[r2SCAN] MnZr6Si2 (P-62m): partial DOS of Zr 4d states at E_F per eV and Zr atom = 1.02, partial DOS of Mn 3d states at E_F per eV and Mn atom = 0.50, partial DOS of Si 3p states at E_F per eV and Si atom = 0.16
[HSE06] TaTiSbO6 (P-31c): calculated E_gap = 1.89 eV
[r2SCAN] MnP4 (Cc): powder SHG coefficient = 62.9 pm/V, largest nonlinear optical coefficient d with fundamental and second harmonic polarised in the same direction = 134 pm/V, Miller δ = 0.016 pm/V
[r²SCAN shifted to the HSE06 gap] BaPdS2O8 (C2/m): principal refractive index at 589 nm (axis close to the bc-plane normal) = 1.60, RI at 589 nm (along b) = 1.74, refractive index n for 589 nm light polarised at 10° to the c axis = 1.76
[SevenNet-0 (machine-learned potential)] Zn6CuFe (P4/mmm) (remark: not the ground state): mean atomic volume = 13.7 Å³ per atom
[HSE06] In4Pt (Pm-3m): DOS near E_F (about ±0.2 eV) = 0.423 states/eV per atom
[r²SCAN with spin–orbit coupling] Pd2CoSc8 (C2/m): orbital magnetic moment of cobalt with spins along the b axis = 0.041 μ_B
[PBEsol] InNi2Y2 (010) surface (Cmmm), NM calculation: surface energy γ = 1.29 J m-2